Task: estimate the HSEsol result for Al8Ga8As8P7N (space group P1).
Answer: cell volume 654.7 Å³ and number of atoms in the cell 32

Task: estimate the r2SCAN result for the strontium hafnium fluoride Sr5Hf3F22 (space group P21212).
Answer: conventional cell volume (60 atoms) 804.6 Å³

Task: estimate the r2SCAN result for the titanium nickel nitride Ti5NiN (space group P4/mmm).
Answer: unit cell volume 207.5 Å³, number of formula units Z 2 and volume per atom 14.82 Å³

Task: estimate the PBEsol result for the erbium copper germanide ErCuGe (space group P63mc).
Answer: conventional cell volume 106.1 Å³, number of atoms in the cell 6 and volume per atom 17.69 Å³

Q: What does r2SCAN give for Cu2InLaCa2Se6 (space group Pm)?
A: The unit-cell volume (12 atoms) is 296.1 Å³.

Q: What does LDA give for GeZnO2 (space group P4mm)?
A: The unit cell volume is 55.62 Å³ and the number of atoms in the cell is 4.

Q: What does r2SCAN+rVV10 give for AcZnGeI (space group R-3m)?
A: The unit cell volume (hexagonal axes) is 744.7 Å³ and the number of formula units Z is 6.

Q: What does LDA give for the calcium silver magnesium silicide CaAgMgSi2 (space group I-4m2)?
A: The cell volume (Z = 2) is 188.6 Å³.

Q: What does r2SCAN give for Cs3OCl (space group P63/mmc)?
A: The unit cell volume (Z = 2) is 363.4 Å³.

Q: What does r2SCAN give for the Y-Zr-Pd compound Y3ZrPd12 (space group P4/mmm)?
A: The unit cell volume (Z = 1) is 269.6 Å³.

Q: What does r2SCAN give for the V-Re-Mn compound V2ReMn (space group Fm-3m)?
A: The unit cell volume is 215.7 Å³ and the number of formula units Z is 4.

Q: What does rigid-ion Morse (force field) give for Ti2SiO6 (space group C2)?
A: The unit-cell volume (18 atoms) is 298.7 Å³.

Task: estimate the r2SCAN result for the Mo-Rh-Co compound Mo2RhCo (space group I4/mmm).
Answer: unit cell volume (8 atoms) 109.0 Å³ and volume per atom 13.62 Å³

Task: estimate the r2SCAN+U result for the barium lanthanum manganese fluoride BaLaMnF7 (space group P21/c).
Answer: unit cell volume 582.0 Å³ and number of atoms in the cell 40

Q: What does rVV10 give for C8H7NO2 (space group P21)?
A: The cell volume is 342.0 Å³ and the number of atoms in the cell is 36.

Q: What does r2SCAN give for the Fe-Co-Al compound FeCoAl3 (space group P4mm)?
A: The cell volume is 482.0 Å³ and the number of formula units Z is 8.

Task: estimate the r2SCAN result for the lanthanum ruthenium germanide La3RuGe3 (space group C2/m).
Answer: unit cell volume (Z = 4) 691.6 Å³

Task: estimate the r2SCAN+rVV10 result for RhVS3 (space group P21/m).
Answer: cell volume V (10 atoms) 168.9 Å³ and volume per atom 16.89 Å³

Q: What does MACE-MPA-0 (machine-learned potential) give for Ca10ZnCdO12 (space group C2/m)?
A: The unit cell volume is 658.9 Å³, the number of atoms in the cell is 48 and the volume per atom is 13.73 Å³.

Q: What does PBEsol give for WC-type MoP?
A: The unit-cell volume is 28.40 Å³, the number of atoms in the cell is 2 and the volume per atom is 14.20 Å³.

Q: What does MACE-MPA-0 (machine-learned potential) give for NiFeSi2O6 (space group R-3)?
A: The volume of the conventional unit cell (hexagonal axes) is 333.0 Å³ and the number of formula units Z is 3.

Task: estimate the SevenNet-0 (machine-learned potential) result for SrHOBr (space group P63mc).
Answer: conventional cell volume 167.7 Å³, number of atoms in the cell 8 and volume per atom 20.97 Å³

Q: What does r2SCAN give for the barium magnesium sulfide BaMg2S3 (space group P-3m1)?
A: The cell volume (6 atoms) is 132.0 Å³.

Task: estimate the Vashishta (force field) result for orthorhombic tridymite (SiO2) (space group C2221).
Answer: unit cell volume (Z = 8) 344.9 Å³

Q: What does MACE-MPA-0 (machine-learned potential) give for Nb2O5 (space group I4/mmm)?
A: The unit cell volume is 272.2 Å³ and the number of formula units Z is 2.

Q: What does r2SCAN give for the Hf-Pd compound Hf4Pd (space group I4/mmm)?
A: The cell volume is 205.5 Å³, the number of atoms in the cell is 10 and the volume per atom is 20.55 Å³.

Q: What does HSE06+D3 give for HgB2C8N8 (space group P-3m1)?
A: The unit cell volume (Z = 1) is 312.7 Å³ and the volume per atom is 16.46 Å³.

Task: estimate the r2SCAN result for the copper mercury gallium telluride CuHg2GaTe4 (space group I-42m).
Answer: volume of the conventional unit cell (16 atoms) 499.1 Å³

Q: What does r2SCAN+U give for Cs2Pu(PO4)2 (space group P-3m1)?
A: The volume of the unit cell (Z = 1) is 264.3 Å³ and the volume per atom is 20.33 Å³.

Task: estimate the PBEsol result for the barium zinc mercury oxide Ba8Zn3HgO12 (space group P1).
Answer: unit cell volume 418.9 Å³, number of atoms in the cell 24 and volume per atom 17.45 Å³

Task: estimate the PBEsol result for the Pd-Au-In compound PdAu6In2 (space group C2/m).
Answer: volume of the conventional unit cell (18 atoms) 316.0 Å³

Task: estimate the r2SCAN result for Ca2PtO4 (space group Pbca).
Answer: unit cell volume 354.8 Å³ and number of atoms in the cell 28